DFT results

Calculations on Mn4ZnO8 (C2/m) with revPBE yield a volume of the conventional unit cell of 302.0 Å³ and a number of formula units Z of 2. Calculations on In2GaSe4 (P3m1) with PBE+D3(BJ) yield a unit cell volume (7 atoms) of 190.2 Å³. Calculations on Rh2Sn3Pb (Fmm2) with HSE06 yield a unit cell volume (24 atoms) of 479.6 Å³. Calculations on cubic LiTlS (#198) with r2SCAN yield a cell volume (Z = 4) of 283.9 Å³ and a volume per atom of 23.66 Å³. With PBEsol, we obtain for Ni3InAl2 (P4/mmm) a cell volume of 76.74 Å³, a number of formula units Z of 1 and a volume per atom of 12.79 Å³. With PET-OMat-S (machine-learned potential), we obtain for orthorhombic Pt3Cd3Ga2 (#25) a cell volume (8 atoms) of 149.9 Å³. With PBEsol, we obtain for tetragonal K2HF (#123) a unit-cell volume of 78.58 Å³, a number of atoms in the cell of 4 and a volume per atom of 19.64 Å³. Calculations on tetragonal Cs2PbSnCl6 (#123) with PBE yield a cell volume of 367.4 Å³ and a number of formula units Z of 1. Calculations on monoclinic GaAlAs2 (#9) with PBEsol yield a unit-cell volume of 735.7 Å³ and a number of atoms in the cell of 32. Calculations on Ru5Ni (P-6m2) with TPSS yield a unit-cell volume (Z = 1) of 78.70 Å³. With r2SCAN, we obtain for trigonal Sr2Bi2Ni3O12 (#149) a volume of the unit cell of 270.2 Å³, a number of atoms in the cell of 19 and a volume per atom of 14.22 Å³. Calculations on BeTe (F-43m) with PBEsol yield a unit cell volume (8 atoms) of 176.8 Å³.